Calculated properties

| Formula | Symmetry | Case | Functional | Adsorption energy of CO by HSE06+D4 [eV] |
|---|---|---|---|---|
| TlUF6 | Fm-3m | (100) surface | the study of adsorption in HSE06+D4 (starting from r2SCAN+rVV10's structures) | -0.21 |